DFT results

chalcopyrite silver gallium disulfide, Ga self-interstitial by r2SCAN with HSE06 band edges (remark: further charges may be stable) → E(+/2+) - E$_{VBM}$ 0.54 eV, E$_{CBM}$ - E(+/2+) 1.71 eV, E(0/+) - E$_{VBM}$ 2.22 eV, E$_{CBM}$ - E(0/+) 0.03 eV
magnesium metaphosphate in C2/c, monoclinic, C-on-O substitution, at (0.08, 0.11, 0.15), Wyckoff 8f by HSE06 hybrid DFT → E(2-/-) - E$_{VBM}$ 5.66 eV, E$_{CBM}$ - E(2-/-) 2.08 eV
SrMoO4 in P21/c, interstitial H by DD-RSH-CAM → E(0/+) - E$_{VBM}$ 5.30 eV, E$_{CBM}$ - E(0/+) 2.41 eV, E(-/0) - E$_{VBM}$ 6.74 eV, E$_{CBM}$ - E(-/0) 0.97 eV
YVO4 in I41/amd, Mo on V's site by DD-RSH-CAM (remark: further charges may be stable) → E(0/+) - E$_{VBM}$ 4.64 eV, E$_{CBM}$ - E(0/+) 1.67 eV
ZrSnS$_3$ in Pnma, orthorhombic, H interstitial defect by r2SCAN+rVV10 with HSE06 band edges → E(-/+) - E$_{VBM}$ 1.23 eV, E$_{CBM}$ - E(-/+) 0.30 eV
CdCON$_2$H$_4$Cl$_2$ in P$\bar{1}$, triclinic, vacancy on the Cl sublattice, Wyckoff site 2i, x = 0.29, y = 0.5, z = 0.68 by HSE06 hybrid DFT → E(-/+) - E$_{VBM}$ 3.26 eV, E$_{CBM}$ - E(-/+) 1.99 eV
SrGa$_2$Si$_2$O$_8$ in C2/c, monoclinic, F-on-O substitution, at (0.14, 0.46, 0.39), Wyckoff 8f by r2SCAN with HSE06 band edges → E(-/+) - E$_{VBM}$ 4.46 eV, E$_{CBM}$ - E(-/+) 1.40 eV
half-Heusler ScPdSb, Se-on-Sb substitution by r2SCAN with HSE06 band edges (remark: further charges may be stable) → E(0/+) - E$_{VBM}$ 0.44 eV, E$_{CBM}$ - E(0/+) 0.03 eV
CaBi$_2$O$_4$ in C2/c, monoclinic, H interstitial defect by DD-RSH-CAM → E(-/+) - E$_{VBM}$ 3.94 eV, E$_{CBM}$ - E(-/+) 0.64 eV
Ga$_2$TeS$_4$ in I4/m, tetragonal, H interstitial defect by r2SCAN+rVV10 with HSE06 band edges (remark: further charges may be stable) → E(-/+) - E$_{VBM}$ 1.55 eV, E$_{CBM}$ - E(-/+) 1.04 eV
AgTaO3 in R-3c, V on Ta's site by DD-RSH-CAM (remark: further charges may be stable) → E(3-/2-) - E$_{VBM}$ 3.94 eV
tritin tetraoxide in P2$_1$/c, monoclinic, H interstitial defect by r2SCAN+rVV10 with HSE06 band edges → E(-/+) - E$_{VBM}$ 2.01 eV, E$_{CBM}$ - E(-/+) 0.47 eV